crystal, symmetry, functional, result
hexagonal Nb2IrAl3, "P6_3/mmc, no. 194", DFT-r2SCAN, conventional cell volume (Z = 2) 185.4 Å³
MgP3, R-3m, PET-MAD-S 1.6 (machine-learned potential), unit-cell volume (hexagonal axes) 472.5 Å³; number of formula units Z 6